Computed values

- CsTl2TiBr8 (space group P2/m): r²SCAN+rVV10 D(E_F) with spin-orbit interaction 0.04 per eV per atom
- AuGaAl (space group F-43m): r²SCAN reflectivity (450 nm) 51 %, reflectivity (550 nm) 32 %, reflectivity (633 nm) 55 %, reflectivity (650 nm) 60 %
- Cu2GeO3 (space group Cc), substitutional Y on the Ge site: the study of a defect (r²SCAN, against HSE06's band edges, with one trapped carrier's self-interaction removed) defect formation enthalpy at mid-gap E_F under the growth conditions most favourable to the defect 1.30 eV
- Fe(110) on Al2O3(0001) (corundum structure): r²SCAN+rVV10 with HSE06 band edges Schottky barrier height for electrons 4.45 eV
- V2PtGe (space group P4/mmm): r²SCAN d_NN(Pt–Ge) 2.65 Å, first-neighbor distance r(V–V) 2.65 Å
- CaIn2SiGe (space group C2/m): LDA calculated band gap E_g 0.00 eV
- Mg7PtGe2 (space group P3m1): r²SCAN density of states at the Fermi level 0.21 per eV per atom
- largely disordered Tc3Ba deposited on a-ZrO2, with 7 interfacial O atoms per nm²: r²SCAN (remark: a learned potential made the glass) work function of the metal surface exposed by separating the interface 2.601 eV
- Lu8Y7GaO24 (space group P-3m1), (0001) surface: r²SCAN γ_surf 1.34 J m-2
- YWN3 (space group C2/c), interstitial H: HSE06 (1+/0) donor level above the valence band 2.74 eV, (1+/0) donor level below the conduction band 0.63 eV, (0/1−) acceptor level above the valence band 3.07 eV, (0/1−) acceptor level below the conduction band 0.31 eV
- pyrochlore gadolinium iridate: r²SCAN calculated VBM-to-CBM gap of the insulating spin channel 2.14 eV
- Cd3GeO5 (space group P4/nmm): r²SCAN m_e* (DOS) 0.21 m_e, effective density of states in the conduction band at room temperature 2.5e+18 per cm³, ΔE to next CB 3.64 eV, hole effective mass m_h* 1.8 m_e, m*_DOS,h 3.0 m_e, 300 K effective density of valence-band states N_V 1.3e+20 per cm³
- Co(VO)2(PO4)2·4H2O (space group P-1): r²SCAN+U hydrostatic pressure coefficient of the energy gap 6.7 meV/GPa, calculated change in band gap per unit volumetric strain -0.53 eV, calculated V(∂E_g^dir/∂V) -0.53 eV, log-log slope of magnetic moment versus volume 0.13, bulk modulus −V(∂P/∂V) 79.2 GPa
- Sr2Au4Zn3Bi (space group P-4m2): r²SCAN Sr 4d contribution to N(E_F) in states per eV per Sr atom 0.51, Au 5d contribution to N(E_F) in states per eV per Au atom 0.066, Zn 3d contribution to N(E_F) in states per eV per Zn atom 0.005, Bi 6s contribution to N(E_F) in states per eV per Bi atom 0.046, Bi 6p contribution to N(E_F) in states per eV per Bi atom 0.47
- Ca3MgN (space group Pm-3m): LAK density of states N(E) averaged over approximately E_F ± 0.4 eV 0.606 states/eV per atom
- Mg3Al2Si3O12 (space group Ia-3d): B3LYP frequency of the highest optical mode at Γ with LO–TO splitting 1058 1/cm